Computed values

formula & symmetry & functional & result \\
\hline
CsC2N7O6 & No. 2 & r2SCAN & elastic constant (C44) 3.6 GPa; elastic constant (C55) 3.3 GPa; elastic constant (C66) 5.7 GPa; elastic constant (C14) 0.2 GPa; elastic constant (C15) 0.5 GPa; elastic constant (C16) -0.3 GPa \\
FePtSb6 & C2/m & r2SCAN+rVV10 & elastic constant (C11) 182 GPa; elastic constant (C12) 43.3 GPa; elastic constant (C13) 69.0 GPa; elastic constant (C22) 199 GPa; elastic constant (C23) 48.1 GPa; elastic constant (C33) 182 GPa \\